Computed values

r2SCAN predicts that Cu<sub>2</sub>SrSe<sub>2</sub> [Pnma] has a bulk-to-shear modulus ratio of 2.48, a speed of longitudinal sound waves of 4.13 km s⁻¹, a transverse sound velocity of 2.11 km s⁻¹, an average acoustic velocity of 2.37 km s⁻¹, a Debye temperature T<sub>D</sub> of 258 K and a κ<sub>L</sub>,min of 0.62 W/(m·K).

r²SCAN+rVV10 predicts that GaLa<sub>3</sub>I<sub>3</sub> [I4<sub>1</sub>32] (remark: metallic, and in good metals electrons carry most of the heat) has a bulk-to-shear modulus ratio of 1.75, a speed of longitudinal sound waves of 3.17 km s⁻¹, a transverse sound velocity of 1.81 km s⁻¹, an average acoustic velocity of 2.01 km s⁻¹, a Debye temperature T<sub>D</sub> of 180 K and a κ<sub>L</sub>,min of 0.34 W/(m·K).